{"compound": "Fe3O4", "space_group": "Pmma", "method": "r2SCANh", "volume of the unit cell (14 atoms) [Å³]": 149.4}
{"compound": "AlGe", "space_group": "No. 166", "method": "DFT (r2SCAN)", "volume of the unit cell (hexagonal axes, Z = 6) [Å³]": 286.3}
{"compound": "CaMgPb", "space_group": "No. 62", "method": "DFT (LDA)", "volume of the unit cell [Å³]": 312.2, "number of formula units Z": 4}
{"compound": "Bi2InSbSe6", "space_group": "No. 6", "method": "r2SCAN+D3(BJ)-ATM", "volume of the unit cell (10 atoms) [Å³]": 289.6}
{"compound": "MnBr2", "space_group": "No. 164", "method": "r2SCAN+U+rVV10", "volume of the unit cell [Å³]": 80.58, "number of formula units Z": 1}
{"compound": "CaRuPdIn", "space_group": "No. 216", "method": "WC", "volume of the unit cell (Z = 4) [Å³]": 287.2}
{"compound": "Ru8Si", "space_group": "No. 139", "method": "hybrid DFT (HSE06)", "volume of the unit cell [Å³]": 238.4, "number of formula units Z": 2}
{"compound": "Mn5Ir", "space_group": "No. 123", "method": "DFT (PBEsol)", "remark": "doubtful", "volume of the unit cell (6 atoms) [Å³]": 70.42}
{"compound": "LiZn5O3F5", "space_group": "R3m", "method": "vdW-DF2", "volume of the unit cell (hexagonal axes) [Å³]": 523.7, "number of formula units Z": 3}
{"compound": "ScInO", "space_group": "R-3m", "method": "DFT (r2SCAN)", "volume of the unit cell (hexagonal axes, 18 atoms) [Å³]": 317.4, "volume per atom [Å³]": 17.64}
{"compound": "SiGe", "space_group": "Imm2", "method": "LC-ωPBE", "volume of the unit cell [Å³]": 327.8, "number of formula units Z": 8, "volume per atom [Å³]": 20.49}
{"compound": "AgNiO2", "space_group": "No. 14", "method": "r2SCAN+U", "volume of the unit cell (Z = 2) [Å³]": 91.52}
{"compound": "KP2", "space_group": "No. 227", "method": "DFT (PBE)", "volume of the unit cell (Z = 8) [Å³]": 491.7}
{"compound": "CoCu3", "space_group": "No. 129", "method": "DFT (LDA)", "volume of the unit cell (8 atoms) [Å³]": 85.35, "volume per atom [Å³]": 10.67}
{"compound": "Fe", "space_group": "No. 139", "method": "PET-OMat-S (machine-learned potential)", "remark": "doubtful", "volume of the unit cell [Å³]": 20.66, "number of atoms in the cell": 2}
{"compound": "La6As2SbBiP2", "space_group": "C2/m", "method": "DFT (PBEsol)", "volume of the unit cell [Å³]": 717.1, "number of formula units Z": 2}
{"compound": "Ca4BiS2I", "space_group": "No. 139", "method": "TPSSh", "volume of the unit cell (Z = 2) [Å³]": 462.8}
{"compound": "Fr2MnCl5", "space_group": "I4mm", "method": "r2SCAN+U+rVV10", "volume of the unit cell [Å³]": 546.9, "number of atoms in the cell": 16}
{"compound": "Li2Ta7C6N2", "space_group": "No. 12", "method": "DFT (r2SCAN)", "volume of the unit cell (Z = 2) [Å³]": 387.9}
{"compound": "HgZn4Te5", "space_group": "No. 82", "method": "r2SCAN+rVV10", "volume of the unit cell [Å³]": 585.6, "number of atoms in the cell": 20}
{"compound": "LiHfNiGa", "space_group": "F-43m", "method": "DFT (r2SCAN)", "volume of the unit cell [Å³]": 219.7, "number of atoms in the cell": 16}
{"compound": "Cu", "space_group": "No. 225", "method": "DFT (r2SCAN)", "volume of the unit cell (4 atoms) [Å³]": 45.78}
{"compound": "δ-NbN", "method": "AM05", "volume of the unit cell [Å³]": 83.49, "number of atoms in the cell": 8}
{"compound": "Ca3Mg2Zn", "space_group": "P4/mmm", "method": "DFT (r2SCAN)", "volume of the unit cell (6 atoms) [Å³]": 173.3, "volume per atom [Å³]": 28.88}